Computed values

tetragonal ordered Zr0.5Ti0.5NiSn in P-4m2 / PBEsol / mean atomic volume 18 Å³ per atom
trigonal Al3AsSb2 in P3m1, under uniaxial strain of -3% in the [0001] direction / PBEsol (remark: without LO-TO splitting) / highest-frequency Γ mode without LO–TO splitting 364 cm^-1
tetragonal LiScMg2Si2 in P-4m2 / r2SCAN / high-frequency relative permittivity 13.06
orthorhombic Cu2MgSiSe4 in Pmn2_1, temperature: 300 / r2SCAN / LTC in the direction of easiest heat flow at 300 K from the phonon Boltzmann equation at the r2SCAN level 3.74 W/mK / isotope-pure κ_ph at T = 300 K, averaged over directions (BTE, r2SCAN) 3.56 W/mK / four-phonon contribution to the total scattering rate of heat-carrying phonons at 300 K (BTE, r2SCAN) 13 % / mean free path above which phonons carry half of the heat at 300 K (Boltzmann transport, r²SCAN) 125.9 nm